Q: What does r2SCAN+rVV10 give for BiIn₂Se₄ in #126?
A: The formation enthalpy is -0.59 eV atom⁻¹.